- Re2SbO6 in C2/c: r2SCAN real relative permittivity (n² − k²) at 633 nm 1.9, imaginary part of the relative permittivity at 633 nm 5.2
- c-Si, substitutional In atom neighboring a Si self-interstitial (In_Si–Si_i): r2SCAN charge-state transition level (0/+) referenced to the VBM 0.80 eV
- monoclinic InGaZnO4 in P2/m, monoclinic, Li incorporated on the Zn sublattice neighboring a Zn vacancy (LiZn–VZn), ordered mixed crystal: HSE06 (remark: the host may rearrange around Li_Zn–v_Zn(0)) charge-state transition level (2−/0) referenced to the VBM 1.63 eV, charge-state transition level (2−/0) under the CBM 1.35 eV
- Au(111)/Rh(111) interface: r²SCAN+rVV10 work per unit area to separate the interface into two free surfaces 3.24 J/m2, minimum interfacial distance 2.60 Å, work function difference (Au minus Rh) -0.103 eV
- RuSiSe in P21/c: r²SCAN+rVV10 G 109 GPa, tensile modulus 266 GPa
- FrNi(SeO4)2 in P-1: r²SCAN+U effective electron mass at 5° to the [110] direction 3.2 m₀, effective electron mass at 24° to the [1−10] direction 27 m₀
- monoclinic Tl3TmSc2Se6 in C2/m, monoclinic: r²SCAN+rVV10 (remark: 4f levels left out) E_hull 3 meV per atom, mass per unit volume 7.08 g/cm^3, ΔEf with SOC -1.470 eV per atom
- trigonal BaSr2O3 in P-3m1, trigonal, (10-12) surface plane: r2SCAN E_vac − E_VBM 3.56 eV
- SrY2S4 in I-42d: r²SCAN shifted to the HSE06 gap n(0) 2.51, electronic dielectric constant 6.30, n at 589 nm 2.66, optical birefringence (λ → ∞) 0.004, birefringence (λ = 589 nm) 0.004, Abbe coefficient 13
- monoclinic Ca8As2S5 in C2/m, monoclinic, neutral S vacancy (VS): r2SCAN change in total supercell magnetisation on introducing a vacancy 0.00 Bohr magnetons
- triclinic KSmHP3O10 in P-1, triclinic: r²SCAN shifted to the HSE06 gap n(0) 1.60, electronic dielectric constant 2.55, n at 589 nm 1.61, optical birefringence (λ → ∞) 0.021, birefringence (λ = 589 nm) 0.022, Abbe coefficient 77
- rhombohedral ThPuBr6 in R-3, rhombohedral: r²SCAN+U magnitude of CQ(Br) 81.9 MHz, highest Br NQR frequency 41.9 MHz
- rhombohedral Ca2Pd5Zn12 in R-3m, rhombohedral: r2SCAN mean atomic volume 16.3 Å^3/atom
- Nb4GaSnC2 in P-6m2: PBEsol with spin–orbit coupling resistivity ρa at T = 300 K 17 μΩ cm, c-axis resistivity at 300 K 76 μΩ cm
- cubic MoIn4 in Im-3m, cubic: r2SCAN average Mo Bader charge -0.09 e, average In Bader charge 0.02 e
- monoclinic K2Se2O7 in C2/c, monoclinic: r2SCAN K root mean square displacement (1D RMSD) at 298 K 0.152 Å, Se root mean square displacement (1D RMSD) at 298 K 0.122 Å, O root mean square displacement (1D RMSD) at 298 K 0.165 Å
- 9R Li in R-3m, rhombohedral: r2SCAN D(EF) 0.46 per eV per atom
- hexagonal Ti5Si3, single yttrium impurity atom: r2SCAN (remark: it replaces Ti) ΔH_sol at saturation 0.90 eV, change in volume on solute incorporation 11.5 Å³ per solute atom
- TiCuAuZn in F-43m: r2SCAN G 28.1 GPa, tensile modulus 79.2 GPa, ν 0.41, mass per unit volume 10.6 g/cm^3, hydrostatic bulk modulus 148 GPa, universal anisotropy factor AU 20
- trigonal BaSr2As2 in P-3m1, trigonal, 300 K: r²SCAN+rVV10 phononic part of the thermal conductivity for heat flow along the crystallographic a axis 2.1 W m⁻¹ K⁻¹, b-axis lattice thermal conductivity 2.1 W m⁻¹ K⁻¹, phonon thermal conductivity parallel to c 2.2 W m⁻¹ K⁻¹
- MgZn7O8 in Cm, holes: HSE06 with spin–orbit coupling highest power factor normalised by the relaxation time at 300 K 14 ×10¹⁰ W/(m K² s), highest power factor normalised by the relaxation time at 600 K 39 ×10¹⁰ W/(m K² s), highest power factor normalised by the relaxation time at 900 K 58 ×10¹⁰ W/(m K² s)
- triclinic Sc(OH)Br2·5H2O in P-1, triclinic: r²SCAN+rVV10 elastic stiffness constant C24 7.5 GPa, elastic stiffness constant C25 -4.0 GPa, elastic stiffness constant C26 -3.9 GPa, elastic stiffness constant C34 5.6 GPa, elastic stiffness constant C35 -2.3 GPa, elastic stiffness constant C36 -4.9 GPa
- Rb4VS4 in P42/nmc: r²SCAN+rVV10 Curie transition temperature 3.1 K, TMF 4.1 K, θCW 4.1 K, magnon bandwidth 4.2 meV, spin-wave stiffness 18 meV Å², magnetic exchange stiffness (Aex) 0.02 pJ/m
- tetragonal PbZnTe2 in P4/mmm, tetragonal: vdW-DF-C09 DOS within ~0.2 eV of EF 0.364 states/eV per atom
- amorphous O66.67Si16.67Zr16.67, C incorporated on the Si site (CSi), ⟨…⟩ over sites: HSE06 (remark: this method missed its lab check; a learned potential made the glass) vertical CTL (-2 → -1) vs. VBM 0.88 eV, vertical trap depth below the conduction band edge for q = -2 → -1 4.69 eV
- monoclinic Tl3Ce2PrS6 in C2/m, monoclinic: r²SCAN+rVV10 net magnetic moment excluding Pr 4f moments 2 μB per formula unit, magnetisation without the praseodymium 4f contribution 0.069 T
- tetragonal CaMg4Sn5 in P4/mmm, tetragonal: r2SCAN mean Bader basin volume V_Bader of Ca 15.6 Å^3, mean Bader basin volume V_Bader of Mg 7.9 Å^3, mean Bader basin volume V_Bader of Sn 40.0 Å^3
- Ti2InN in P63/mmc, -1.5% biaxial strain in the (0001) plane: MS-PBEl mean atomic volume 14.1 Å^3/atom
- orthorhombic KNaTe in Pnma, orthorhombic, F incorporated on the Te sublattice (FTe): r²SCAN+rVV10 with HSE06 band edges unpaired electron count at charge +1 0.00, unpaired electron count at charge 0 1
- amorphous Se78Ga22: r²SCAN+rVV10 (remark: a learned potential made the glass) constant-volume specific heat (harmonic approximation, 500 K) 0.318 J/g·K, constant-volume specific heat (harmonic approximation, 600 K) 0.320 J/g·K
- Ti0.5Mn0.5B in Pnma, orthorhombic, randomly mixed alloy: r2SCAN enthalpy of mixing 44.9 meV per atom, mixing enthalpy interaction parameter 0.359 eV per shared site, spin magnetisation per atom 0.50 μB/atom, mass per unit volume 5.42 g/cm^3, relative volume deviation from Vegard's law 1.3 %
- hexagonal SrCo2Zn3 in P6/mmm, hexagonal: r2SCAN mean atomic volume 17.1 Å^3/atom